Computed values

Within GGA-PBE, Zn7HgS8 [P3m1] is found to have a volume of the conventional unit cell of 335.3 Å³ and a number of formula units Z of 1. Within BLYP+U, ErSb2O4Cl [P4/mmm] is found to have a volume of the conventional unit cell (8 atoms) of 136.5 Å³. Within GGA-PBEsol, Ca₄Sc₆O₁₃ [I4̄3m] is found to have a volume of the conventional unit cell of 811.0 Å³ and a number of atoms in the cell of 46. Within SevenNet-l3i5 (machine-learned potential), TaRu2P2 [P-3m1] is found to have a volume of the conventional unit cell (Z = 1) of 76.54 Å³. Within PET-MAD-S 1.6 (machine-learned potential), BaLaS₂H [P4/nmm] is found to have a volume of the conventional unit cell of 254.3 Å³, a number of atoms in the cell of 10 and a volume per atom of 25.43 Å³. Within PET-OMAD-S (machine-learned potential), Sn (tin) [I4/mmm] is found to have a volume of the conventional unit cell (8 atoms) of 295.2 Å³. Al5PAs2Sb2 [Cm] was studied in GGA-PBE, where its volume of the conventional unit cell equals 507.3 Å³ and its number of atoms in the cell equals 20. Sr₆Te₅Se [C2/m] was studied in HSE, where its volume of the conventional unit cell equals 873.6 Å³ and its number of formula units Z equals 2. RuCo₃GeSi₃ [R3] was studied in PET-OMat-S (machine-learned potential), where its volume of the conventional unit cell (hexagonal axes) equals 285.3 Å³, its number of formula units Z equals 3 and its volume per atom equals 11.89 Å³. cubic distrontium silicide [Fm3̄m] was studied in DFT-LDA, where its volume of the conventional unit cell (Z = 4) equals 415.6 Å³. Within r2SCAN+D4, CdMg₂SSe₂ [Imm2] is found to have a volume of the conventional unit cell of 307.2 Å³, a number of atoms in the cell of 12 and a volume per atom of 25.60 Å³. Within optB86b-vdW, Na2Be4(B2O5)(BO3)2 [P1] is found to have a volume of the conventional unit cell (168 atoms) of 1623 Å³. Within GGA-PBEsol, BaSr₂CoSi₂O₈ [P3̄m1] is found to have a volume of the conventional unit cell (14 atoms) of 180.8 Å³ and a volume per atom of 12.91 Å³. Within r²SCAN, Ba₃InGa₂O₈ [C2/m] is found to have a volume of the conventional unit cell (Z = 2) of 441.8 Å³. Na₂InGaTe₄ [I4̄] was studied in r²SCAN, where its volume of the conventional unit cell equals 578.2 Å³ and its number of formula units Z equals 2. Within GGA-PBE, HfSnO₄ [R3̄m] is found to have a volume of the conventional unit cell (hexagonal axes, 18 atoms) of 200.7 Å³. Mg₁₇Ni₁₈RhO₃₆ [C2/m] was studied in r2SCAN+U, where its volume of the conventional unit cell equals 1331 Å³, its number of formula units Z equals 2 and its volume per atom equals 9.240 Å³. Zr₂TiHfN₄ [P3m1] was studied in DFT-LDA, where its volume of the conventional unit cell equals 87.10 Å³ and its number of atoms in the cell equals 8. Within DFT-LDA, D022 TiAl3 [I4/mmm] is found to have a volume of the conventional unit cell (8 atoms) of 121.4 Å³. Within HSEsol, AlB2-type yttrium diboride is found to have a volume of the conventional unit cell (Z = 1) of 35.43 Å³. Within r²SCAN, Cs₂Co₄Se₃S [Amm2] (remark: doubtful) is found to have a volume of the conventional unit cell of 455.0 Å³ and a number of formula units Z of 2. Within SCAN, zinc-blende gallium arsenide is found to have a volume of the conventional unit cell of 181.9 Å³ and a number of formula units Z of 4. Within r2SCAN+U, Fe3WO6 [Ia-3] is found to have a volume of the conventional unit cell (80 atoms) of 872.0 Å³. Within HSEsol, Ta3AgAu2 [C2/m] is found to have a volume of the conventional unit cell (Z = 2) of 202.5 Å³ and a volume per atom of 16.87 Å³. hcp Pt [P63/mmc] was studied in GGA-PBE, where its volume of the conventional unit cell (2 atoms) equals 31.46 Å³ and its volume per atom equals 15.73 Å³. Within PET-OMat-S+D3(BJ) (machine-learned potential), GaTeH [P1] is found to have a volume of the conventional unit cell of 148.2 Å³, a number of formula units Z of 2 and a volume per atom of 24.70 Å³. TaGe₂ (tantalum digermanide) [Pnma] was studied in PET-MAD-S 1.6 (machine-learned potential), where its volume of the conventional unit cell (12 atoms) equals 200.9 Å³. Within GGA-PBE, TmFe6Si6 [Cmcm] is found to have a volume of the conventional unit cell of 650.0 Å³ and a number of formula units Z of 4. YRu₂P₂ [I4/mmm] was studied in GGA-PBEsol, where its volume of the conventional unit cell (10 atoms) equals 152.5 Å³. NaCl-type radium sulfide was studied in r²SCAN, where its volume of the conventional unit cell (8 atoms) equals 290.4 Å³. AlOF (aluminum oxyfluoride) [Pmmn] was studied in r2SCAN+rVV10, where its volume of the conventional unit cell (Z = 2) equals 58.38 Å³. FeN₂ (iron dinitride) [Pnnm] was studied in mBEEF, where its volume of the conventional unit cell equals 45.50 Å³, its number of atoms in the cell equals 6 and its volume per atom equals 7.583 Å³.